Simulation summary

crystal  space group  system  method  cleavage energy [J/m2]
VS$_{2}$  P$\bar{3}$m1  2D sheet, 3 ML  PBE+D3(BJ)  0.64
Cd$_{2}$SbPS$_{6}$  Cm  2D sheet, number of layers: 1  PET-MAD-S 1.6+D3(BJ) (machine-learned potential)  0.30
SnTaSe$_{4}$  P2/m  2D sheet, number of layers: 1  vdW-DF-C09  0.45
ordered In$_{0.5}$Ga$_{0.5}$Se  R3m  2D sheet, number of layers: 1  PBE+D3(BJ)  0.31
GaS  P6$_{3}$mc  2D sheet, 2 ML  LDA  0.17
4H-SnS$_{2}$  -  2D sheet, 2 ML  PET-MAD-S 1.6+D3(BJ) (machine-learned potential)  0.31
3R-MoTe$_{2}$  R3m  2D sheet, 3 ML  LDA  0.24
GeSb$_{2}$Te$_{4}$  R3m  2D sheet, 2 ML  LDA  0.36